Computed values

Within r2SCAN, monoclinic Zr7P4 (C2/m) is found to have an E_above_hull of 0.0 meV atom⁻¹, an E_coh of 6.14 eV per atom, a DOS at EF of 0.53 per eV per atom, a bare Sommerfeld coefficient of 13.8 mJ/(mol K²) and a density of 6.16 g cm⁻³.

Y2Ru2CP2 (C2/m) was studied in r2SCAN, where its E_above_hull equals 97 meV atom⁻¹, its E_coh equals 6.03 eV per atom, its DOS at EF equals 0.55 per eV per atom, its bare Sommerfeld coefficient equals 9.03 mJ/(mol K²) and its density equals 6.54 g cm⁻³.

Within PBEsol+DMFT, a (110)-oriented surface of cubic Ta2WMn (Fm-3m) (d_slab = 4.4 Å) is found to have a Sommerfeld coefficient γ of 13.416 mJ/(mol K²).

Within a learned potential, harmonic, on a structure that the potential relaxed and DFT didn't, monoclinic Sr2Bi2O2Se3 (C2/m) is found to have an ω_upper/ω_lower of the lowest phonon gap (MLIP, 1 if none) of 1.58, a MLIP zero-point energy E_ZPE of 31.5 meV atom⁻¹ and a vibrational entropy at 298 K from a machine-learning potential of 341.1 J/(mol K).

trigonal Nb2Co8NiGa (P3m1) was studied in PBEsol+DMFT, where its Sommerfeld coefficient γ equals 73.72 mJ/(mol K²).

monoclinic TaPt2Se3 (P2_1/m) was studied in r2SCAN+rVV10, where its E_above_hull equals 236 meV atom⁻¹, its E_coh equals 5.26 eV per atom, its DOS at EF equals 0.35 per eV per atom, its bare Sommerfeld coefficient equals 4.92 mJ/(mol K²), its density equals 10.42 g cm⁻³ and its heat of formation with spin-orbit effects included equals -0.463 eV per atom.

tetragonal SrMgAsF (P4/nmm) was studied in r2SCAN, where its Cv(50 K) equals 24.0 J/(mol K), its Cv(100 K) equals 56.8 J/(mol K), its Cv(200 K) equals 84.0 J/(mol K), its Cv(298 K) equals 92.0 J/(mol K), its Cv(600 K) equals 97.6 J/(mol K) and its Cv(1000 K) equals 99.2 J/(mol K).

Within PBEsol+DMFT, TaMoPt2 (Pmmm) is found to have a Sommerfeld coefficient γ of 8.712 mJ/(mol K²).

Within r2SCAN, monoclinic La2Fe2Si2B (C2/m) is found to have an E_above_hull of 101 meV atom⁻¹, an E_coh of 5.14 eV per atom, a DOS at EF of 0.37 per eV per atom, a bare Sommerfeld coefficient of 6.09 mJ/(mol K²) and a density of 5.82 g cm⁻³.

tetragonal CrZn8 (I4/mmm) was studied in r2SCAN, where its E_above_hull equals 46 meV atom⁻¹, its E_coh equals 1.69 eV per atom, its DOS at EF equals 0.25 per eV per atom, its bare Sommerfeld coefficient equals 5.22 mJ/(mol K²) and its density equals 7.50 g cm⁻³.

trigonal Co2Ga2Ge (P-3m1) was studied in PBEsol+DMFT, where its Sommerfeld coefficient γ equals 9.725 mJ/(mol K²).

V2AsN (P63/mmc) was studied in r2SCAN, where its E_above_hull equals 145 meV atom⁻¹, its E_coh equals 5.11 eV per atom, its DOS at EF equals 0.87 per eV per atom, its bare Sommerfeld coefficient equals 8.16 mJ/(mol K²) and its density equals 6.63 g cm⁻³.

trigonal AcScPd2Ga2 (P-3m1) was studied in r2SCAN, where its E_above_hull equals 0.0 meV atom⁻¹, its E_coh equals 4.46 eV per atom, its DOS at EF equals 0.69 per eV per atom, its bare Sommerfeld coefficient equals 9.72 mJ/(mol K²), its density equals 8.24 g cm⁻³ and its heat of formation with spin-orbit effects included equals -0.887 eV per atom.

Within PBEsol+DMFT, LaMnSi (P4/nmm) (on the lattice of LaMnGe) is found to have a Sommerfeld coefficient γ of 39.12 mJ/(mol K²).

monoclinic RbSn4S8 (C2/m) was studied in r2SCAN+rVV10, where its Cv(50 K) equals 88 J/(mol K), its Cv(100 K) equals 188 J/(mol K), its Cv(200 K) equals 276 J/(mol K), its Cv(298 K) equals 300 J/(mol K), its Cv(600 K) equals 318 J/(mol K) and its Cv(1000 K) equals 322 J/(mol K).

hexagonal SnVS2Se2 (P-6m2) was studied in PBEsol+DMFT, where its Sommerfeld coefficient γ equals 10.956 mJ/(mol K²).

tetragonal FeIr2Al4 (I4/mmm) was studied in PBEsol+DMFT, where its Sommerfeld coefficient γ equals 7.168 mJ/(mol K²).

Sr7PtSn8O24 (P4mm) was studied in a learned potential, quasi-harmonic to first order, at constant pressure, without any electrons' part, on a structure that the potential relaxed and DFT didn't, where its constant-pressure heat capacity at 300 K from a machine-learning potential equals 804 J/(mol K).

Within r2SCAN, cubic Sc6Si2C (Fm-3m) is found to have an E_above_hull of 107 meV atom⁻¹, an E_coh of 5.13 eV per atom, a DOS at EF of 0.86 per eV per atom, a bare Sommerfeld coefficient of 18.27 mJ/(mol K²) and a density of 3.34 g cm⁻³.

paralaurionite (Pb(OH)Cl) was studied in r2SCAN+rVV10, where its entropy of lattice vibrations at 50 K equals 21.6 J/(mol K), its entropy of lattice vibrations at 100 K equals 49.2 J/(mol K), its entropy of lattice vibrations at 200 K equals 90.4 J/(mol K), its entropy of lattice vibrations at 298 K equals 120.0 J/(mol K), its entropy of lattice vibrations at 600 K equals 178.0 J/(mol K) and its entropy of lattice vibrations at 1000 K equals 223.6 J/(mol K).

the AgAl crystal was studied in r2SCAN, where its relative volume of formation equals -0.383 %, its ΔfH equals -4.62 kJ/mol and its energy with respect to the most stable combination of other phases equals -4.6 kJ/mol.

monoclinic VCrTi2Ta2C6 (C2) was studied in PBEsol+DMFT, where its Sommerfeld coefficient γ equals 18.96 mJ/(mol K²).

Within r2SCAN, tetragonal YMnFeB2 (I-4m2) is found to have an E_above_hull of 58 meV atom⁻¹, an E_coh of 5.24 eV per atom, a DOS at EF of 0.43 per eV per atom, a bare Sommerfeld coefficient of 5.05 mJ/(mol K²) and a density of 5.96 g cm⁻³.

Ti2GeSi3 (Pmmn) was studied in r2SCAN, where its mean atomic volume Vat (T = 300 K) equals 14.82 A^3/atom, its crystal density (300 K) equals 4.72 g cm⁻³, its B_static equals 124 GPa, its volumetric elastic modulus at 0 K equals 121 GPa, its volumetric elastic modulus at 300 K equals 119 GPa and its heat capacity at constant pressure (T = 300 K) equals 133.2 J/(mol K).

amorphous germanium-arsenic-selenium (36 at.% Ge, 20 at.% As and 44 at.% Se) was studied in r2SCAN+rVV10 (remark: a learned potential made the glass), where its vibrational entropy at 300 K equals 4.67 k_B per atom and its zero-point vibrational energy equals 28.1 meV atom⁻¹.

V3SiO (Cmcm) was studied in PBEsol+DMFT, where its Sommerfeld coefficient γ equals 12.825 mJ/(mol K²).

Within PBEsol+DMFT, cubic HgNi (Pm-3m) (biaxial ε∥ = -0.75%, (001) plane) is found to have a Sommerfeld coefficient γ of 4.098 mJ/(mol K²).

Within r2SCAN+rVV10, hexagonal BaAgBi (P-6m2) is found to have an E_above_hull of 39 meV atom⁻¹, an E_coh of 3.40 eV per atom, a DOS at EF of 0.03 per eV per atom, a bare Sommerfeld coefficient of 0.18 mJ/(mol K²), a density of 7.58 g cm⁻³ and a heat of formation with spin-orbit effects included of -0.736 eV per atom.

monoclinic Zr4Rh3Pt (Pm) was studied in r2SCAN, where its E_above_hull equals 10 meV atom⁻¹, its E_coh equals 6.54 eV per atom, its DOS at EF equals 0.75 per eV per atom, its bare Sommerfeld coefficient equals 14.08 mJ/(mol K²), its density equals 9.83 g cm⁻³ and its heat of formation with spin-orbit effects included equals -0.942 eV per atom.

Within r2SCAN+U, NiC2O4 (P21/c) is found to have a Cv(50 K) of 11.9 J/(mol K), a Cv(100 K) of 39.2 J/(mol K), a Cv(200 K) of 78.4 J/(mol K), a Cv(298 K) of 101.5 J/(mol K), a Cv(600 K) of 139.3 J/(mol K) and a Cv(1000 K) of 158.2 J/(mol K).

a-Sn26.5In5.7Zn3.2O64.7 was studied in r2SCAN+rVV10 (remark: a learned potential made the glass), where its vibrational entropy at 300 K equals 2.43 k_B per atom and its zero-point vibrational energy equals 67.0 meV atom⁻¹.

trigonal NbMo3Fe8 (P3m1) was studied in r2SCAN, where its E_above_hull equals 120 meV atom⁻¹, its E_coh equals 4.96 eV per atom, its DOS at EF equals 0.60 per eV per atom, its bare Sommerfeld coefficient equals 16.9 mJ/(mol K²) and its density equals 8.65 g cm⁻³.